Computed values

Mn2AlSi in P4/mmm
functional: PET-OMat-S (machine-learned potential)
unit cell volume (4 atoms): 47.59 Å³

KEuPSe4 in P21/m
functional: r²SCAN+D4
unit cell volume (14 atoms): 404.0 Å³
volume per atom: 28.86 Å³

antiperovskite Sc3InN in Pm-3m
functional: DFT-LDA
unit cell volume (Z = 1): 83.36 Å³

InAlPSb in P3m1
functional: GGA-PBE
unit cell volume: 112.9 Å³
number of atoms in the cell: 4

brucite-type ZnH2O2
functional: PET-MAD-S 1.6+D3(BJ) (machine-learned potential)
unit cell volume (5 atoms): 39.53 Å³

Sc2Pd2Sn in P4/mbm
functional: SevenNet-0 (machine-learned potential)
unit cell volume: 194.1 Å³
number of formula units Z: 2

TlAc3O3 in C2/m
functional: r²SCAN+rVV10
unit cell volume (Z = 4): 697.2 Å³
volume per atom: 24.90 Å³

AgAu2TeSe3I in Cm
functional: r²SCAN+SOC
unit cell volume: 467.4 Å³
number of formula units Z: 2

SrZnO2 in Cmcm
functional: GGA-PBEsol
unit cell volume: 217.1 Å³
number of atoms in the cell: 16

Ca3Mg2Ni2As4 in P-3m1
functional: r2SCAN meta-GGA
unit cell volume: 229.4 Å³
number of atoms in the cell: 11
volume per atom: 20.85 Å³

Rb2Pu(PO4)2 in P-3
functional: r2SCAN meta-GGA
unit cell volume: 232.4 Å³
number of formula units Z: 1

matlockite-type BaFCl in P4/nmm
functional: r2SCAN meta-GGA
unit cell volume: 139.9 Å³
number of atoms in the cell: 6